Calculated properties

Compound & Space group & Functional & Bulk modulus [GPa] \\
\hline
Mg$_2$CoV$_2$O$_8$ & No. 64 & r2SCAN+U & 124 \\